Calculated properties

formula & space group & system & method & result \\
\hline
LiMnAs & P4/nmm, tetragonal & - & r²SCAN+SOC & MAE/V 0.54 MJ/m³; E$_{MCA}$ 0.18 meV per magnetic atom \\
BaMg$_{6}$Ag$_{4}$ & P-6m2, hexagonal & - & DFT (r2SCAN) & resistivity ρ at 300 K 23.0 μΩ·cm \\
Mn3B4 & Immm & (001) surface, ending in Mn over B & DFT (r2SCAN) & mean in-plane tensile surface stress 0.3 N/m \\
Nb$_{2}$AuSn & P4/mmm, tetragonal & - & DFT (r2SCAN) & reflectance at 450 nm 46 %; reflectance at 550 nm 48 %; reflectance at 633 nm 53 %; reflectance at 650 nm 54 % \\